With PET-OMat-S (machine-learned potential), we obtain for As1 Ca1 Cd2 Sb1 (P3m1) (with the lattice vectors of CaMg2AsSb) an elastic modulus C44 of 20.76 GPa, a VRH Poisson's ratio of 0.292, an isotropic aggregate VP of 3.692 km/s, a transverse elastic wave velocity in the polycrystal of 2.002 km/s and a θD from the mean sound velocity of 223.6 K.
Calculations on Rb3Ge2Cl7 (I4/mmm) with DFT-HSE06 yield a calculated smallest direct band-gap energy Eg,dir of 1.72 eV and a calculated Eg (with SOC) of 1.65 eV.
With derived from AMSET without the carriers' screening of phonons (r2SCAN's bands fitted to HSE06's, with spin-orbit coupling), and from the phonons' Boltzmann equation (r2SCAN), we obtain for bismuth magnesium oxide (Bi2Mg4O9) (P-3c1) a dimensionless figure of merit at 900 K, optimised over electron concentration, with the phonon thermal conductivity scaled from 300 K of 0.0817.
With DFT-HSE06, we obtain for indium gallium nitride (InGaN2) (Pmc21) a mean atomic volume of 13 Å³ per atom.
Calculations on kesterite Ag2CdSnS4(103) with r2SCAN+rVV10 yield a surface energy per unit area of 0.6 J/m².
With HSE06 + spin-orbit coupling, we obtain for electrons as charge carriers in Ba3WO6 (tribarium tungstate) (C2/m) a Seebeck coefficient α for a doping density of 1e+18/cm³ at 300 K of -472 μV K⁻¹, a Seebeck coefficient α for a doping density of 1e+19/cm³ at 300 K of -278 μV K⁻¹, a Seebeck coefficient α for a doping density of 1e+20/cm³ at 300 K of -117 μV K⁻¹ and a Seebeck coefficient α for a doping density of 1e+21/cm³ at 300 K of -57 μV K⁻¹.
Calculations on Ca2Au2In3 (C2/m) with DFT-r2SCAN yield a mean Bader atomic volume of calcium of 14.9 Å3, a mean Bader atomic volume of gold of 30.3 Å3 and a mean Bader atomic volume of indium of 26.3 Å3.
With r2SCAN+rVV10, we obtain for Y4SbSe3 (Cmmm) a N_4d(EF) of Y in states/(eV·Y atom) of 0.70, a N_5s(EF) of Sb in states/(eV·Sb atom) of 0.003, a N_5p(EF) of Sb in states/(eV·Sb atom) of 0.13 and a N_4p(EF) of Se in states/(eV·Se atom) of 0.061.
With r2SCAN+rVV10, we obtain for the cubic TaN(100)/hexagonal WN(10-10) interface a W_sep of 3.00 J/m², a shortest film–substrate distance of 2.05 Å and a contact potential difference Φ(TaN) − Φ(WN) of -2.24 eV.
Calculations on scandium nickel germanide (Sc9Ni5Ge8) (Immm) with DFT-r2SCAN yield a shear modulus of 61 GPa.
With DFT-r2SCAN, we obtain for lanthanum iridium tin phosphide (LaIr2SnP) (P4/nmm) a zz component of the P electric-field-gradient tensor in its principal axis system of -3.11 ×10²¹ V/m² and a phosphorus electric field gradient (EFG) asymmetry parameter of 0.00.
Calculations on YPd3Sb2 (C2/m) with DFT-r2SCAN yield a NN Pd–Sb separation of 2.57 Å, a NN Y–Pd separation of 3.11 Å and a NN Y–Sb separation of 3.22 Å.
With DFT-r2SCAN, we obtain for hafnium titanium indium nitride (Hf2Ti4In3N3) (C2/c) a mean Bader atomic volume of hafnium of 14.2 Å3, a mean Bader atomic volume of titanium of 10.6 Å3, a mean Bader atomic volume of indium of 24.9 Å3 and a mean Bader atomic volume of nitrogen of 12.0 Å3.
With HSE06+D3(BJ), we obtain for S2 Ta1 Te2 W1 (P3m1) (-3.6% equibiaxial strain in (0001)) a calculated band gap Eg of 0.0 eV.
Calculations on 15R-SiC (R3m) (+1.6% uniaxial strain along [11-20], other dimensions held) with SevenNet-l3i5 (machine-learned potential) yield a lowest zone-center optical phonon frequency (negative if imaginary) of 141.1 cm^-1.
Calculations on BaMgS2 (Pnma) with DFT-PBEsol yield a conduction-band effective mass of 0.49 m_e.
Calculations on BaZrP2 (R-3m) with r2SCAN+rVV10 yield an E_form of -1.4 eV per atom.
With r2SCAN + spin-orbit coupling, we obtain for C10H10S8 (P-1) a hole-band spin splitting of 0.00 meV, a spin-splitting coefficient αVB of 0.00 eV Å, a spin-orbit-induced spin splitting in the conduction band of 0.00 meV and a SOC-induced spin-splitting parameter α (conduction band) of 0.00 eV Å.
With DFT-r2SCAN, we obtain for the (11-1) surface of Hf3ZrN (Pm) a surface energy per unit area of 2.0 J/m².
Calculations on the (10-14) surface of strontium gallium germanide (Sr4Ga8Ge15) (R3) with r2SCAN+rVV10 (remark: perhaps lowered by a distortion) yield a surface energy per unit area of 0.9 J/m².
With r2SCAN+rVV10, we obtain for R-3c LaAlO3(0001) on P63/mmc MoS2(0001) a W_sep of 0.37 J/m², a shortest film–substrate distance of 2.94 Å and a dipole-induced potential shift at the interface of -0.11 eV.
With DFT-HSE06, we obtain for Pt10SnGe (P-1) a mean atomic volume of 16 Å³ per atom.
Calculations on Ti4TaAl5 intermetallic (P4/mmm) with DFT-r2SCAN yield a real part of the dielectric constant at a wavelength of 633 nm of -0.21 and an imaginary dielectric function ε2(633 nm) of 17.
With r2SCAN+rVV10, we obtain for C14H10F6N2 (P-1) a 2p orbital population per C atom (occupied states) of 2.5, a mean energy of the filled carbon 2p states measured from the valence band edge of -5.47 eV, a 1s orbital population per H atom (occupied states) of 0.6, a mean energy of the filled hydrogen 1s states measured from the valence band edge of -5.31 eV, a 2p orbital population per N atom (occupied states) of 3.4 and a mean energy of the filled nitrogen 2p states measured from the valence band edge of -4.04 eV.
Calculations on Ge1 Ir1 Te1 (P21/c) (for T = 600 K) with DFT-r2SCAN yield a lattice thermal conductivity along the a axis within a single 100 nm grain of 5.3 W/(m K), a b-axis lattice thermal conductivity of a single 100 nm grain of 6.3 W/(m K) and a lattice contribution to the thermal conductivity along c within one grain of size 100 nm of 5.9 W/(m K).
With r2SCAN + spin-orbit coupling, we obtain for CeZnF6 (R-3) an Eg (r2SCAN+SOC) of 2.33 eV.
Calculations on NbB3 (R-3m) (on the lattice of MoB3) with DFT-PBEsol (remark: without LO-TO splitting) yield a maximum zone-center phonon frequency (no LO-TO splitting) of 916 cm^-1.
With DFT-r2SCAN, we obtain for Ni7PtSi8 (P-1) (at 600 K) a median mean free path Λ of thermal energy carriers of 27 nm, a median vg (heat carriers) of 3.6 km/s and a τ_median of heat-conducting phonons of 7.0 ps.
With DFT-r2SCAN, we obtain for the (001) surface of ReIr intermetallic (Pmma) a surface energy per unit area of 3.1 J/m².
Calculations on C15H15NO5 (P-1) with r2SCAN + spin-orbit coupling yield a hole-band spin splitting of 0.00 meV, a spin-splitting coefficient αVB of 0.00 eV Å, a spin-orbit-induced spin splitting in the conduction band of 0.00 meV and a SOC-induced spin-splitting parameter α (conduction band) of 0.00 eV Å.
Calculations on sodium thallium lanthanum fluoride (Na2TlLaF8) (Pmmm) with r2SCAN + spin-orbit coupling yield a hole-band spin splitting of 0.00 meV, a spin-splitting coefficient αVB of 0.00 eV Å, a spin-orbit-induced spin splitting in the conduction band of 0.00 meV and a SOC-induced spin-splitting parameter α (conduction band) of 0.00 eV Å.
With DFT-r2SCAN, we obtain for MgVNi6 intermetallic (P4/mmm) a width of the photon-energy range with hyperbolic dispersion of 0.00 eV and a ⟨ε2^inter⟩ (800–2500 nm) of 60.